1. ZrO2 (space group C2/m): GGA-PBEsol unit-cell volume (Z = 6) 265.0 Å³
2. CsLaFe12O20 (space group F23): HSE unit-cell volume (136 atoms) 2071 Å³
3. trigonal NaPaKr<sub>2</sub>Cl<sub>6</sub> (space group P312): r2SCAN+rVV10 unit-cell volume (10 atoms) 357.9 Å³
4. Lu3As2S (space group P-3m1): HSE unit-cell volume (Z = 1) 131.7 Å³
5. orthorhombic SnSiC<sub>2</sub> (space group Pmm2): GGA-PBEsol unit-cell volume (4 atoms) 58.29 Å³, volume per atom 14.57 Å³
6. trigonal Si<sub>4</sub>Ge<sub>3</sub>Sn (space group P3m1): LDA unit-cell volume 177.4 Å³, number of formula units Z 1
7. monoclinic B<sub>7</sub>O<sub>2</sub>N<sub>5</sub>F<sub>2</sub> (space group P2<sub>1</sub>): r2SCAN+rVV10 unit-cell volume (Z = 2) 320.3 Å³, volume per atom 10.01 Å³
8. rhombohedral Sb<sub>2</sub>Se<sub>3</sub> (antimony selenide) (space group R-3c): PET-OMAD-S (machine-learned potential) unit-cell volume (hexagonal axes, 30 atoms) 859.5 Å³, volume per atom 28.65 Å³
9. MgAgSiTe₃ (space group P-31m): r2SCAN+rVV10 unit-cell volume (12 atoms) 328.0 Å³, volume per atom 27.33 Å³
10. tetragonal In<sub>5</sub>PAs<sub>2</sub>Sb<sub>2</sub> (space group I-4m2): r²SCAN unit-cell volume (20 atoms) 609.8 Å³
11. cubic VICl (space group P2<sub>1</sub>3): r2SCAN+U+rVV10 unit-cell volume (Z = 4) 294.1 Å³
12. trigonal Sc<sub>2</sub>Ga<sub>4</sub>O<sub>9</sub> (space group P-3c1): HSE unit-cell volume 317.7 Å³, number of formula units Z 2, volume per atom 10.59 Å³
13. tetragonal PbSrTi<sub>2</sub>O<sub>6</sub> (space group P4/mmm): GGA-PBE unit-cell volume (Z = 1) 123.8 Å³, volume per atom 12.38 Å³
14. c-boron phosphide: r²SCAN unit-cell volume (8 atoms) 93.36 Å³, volume per atom 11.67 Å³
15. orthorhombic Hf<sub>2</sub>GeN<sub>4</sub> (space group Pmma): HSE unit-cell volume 170.1 Å³, number of formula units Z 2
16. trigonal ZrMoN<sub>2</sub> (space group P-3m1): GGA-PBEsol unit-cell volume 43.43 Å³, number of atoms in the cell 4
17. trigonal WMo<sub>3</sub>Se<sub>7</sub>Te (space group P3m1): PBE+D3(BJ) unit-cell volume (12 atoms) 243.7 Å³
18. Hf2SnSiO8 (space group I-4m2): MACE-MPA-0+D3(BJ) (machine-learned potential) unit-cell volume (24 atoms) 290.6 Å³
19. monoclinic PbSi<sub>5</sub>Ge<sub>6</sub> (space group Cm): SevenNet-l3i5 (machine-learned potential) unit-cell volume (24 atoms) 562.7 Å³, volume per atom 23.45 Å³
20. AlP (space group R-3m): PBE+D3(BJ) unit-cell volume (hexagonal axes) 250.0 Å³, number of atoms in the cell 12
21. NiGa2O4 (space group Cm): r2SCAN+U unit-cell volume (Z = 16) 1135 Å³
22. orthorhombic Au<sub>6</sub>Ag<sub>5</sub> (space group Immm): r²SCAN unit-cell volume (22 atoms) 403.7 Å³, volume per atom 18.35 Å³
23. antifluorite beryllium carbide: r²SCAN unit-cell volume (Z = 4) 80.88 Å³
24. triclinic Mn<sub>3</sub>F<sub>10</sub> (space group P-1): r2SCAN+U unit-cell volume (Z = 1) 172.9 Å³, volume per atom 13.30 Å³
25. monoclinic LuBiO<sub>4</sub> (space group C2/c): r²SCAN unit-cell volume 305.3 Å³, number of formula units Z 4
26. MgB4 (space group Pnma): PBE+D3 unit-cell volume (20 atoms) 174.0 Å³
27. rhombohedral CsSc<sub>3</sub>Te<sub>4</sub> (space group R-3m): r²SCAN unit-cell volume (hexagonal axes) 732.5 Å³, number of formula units Z 3
28. rhombohedral RbTl(BF<sub>4</sub>)<sub>2</sub> (space group R-3m): r²SCAN unit-cell volume (hexagonal axes, Z = 3) 562.7 Å³
29. orthorhombic MgBeS<sub>2</sub> (space group Pca2<sub>1</sub>): r²SCAN unit-cell volume 581.4 Å³, number of atoms in the cell 32
30. cubic lead zirconate (space group Pm-3m): WC unit-cell volume 70.60 Å³, number of formula units Z 1, volume per atom 14.12 Å³
31. tetragonal MgGa<sub>2</sub>Al<sub>2</sub> (space group I4/mmm): r²SCAN unit-cell volume 185.9 Å³, number of atoms in the cell 10
32. rhombohedral Au<sub>3</sub>C (space group R-3m): r²SCAN unit-cell volume (hexagonal axes, 12 atoms) 231.6 Å³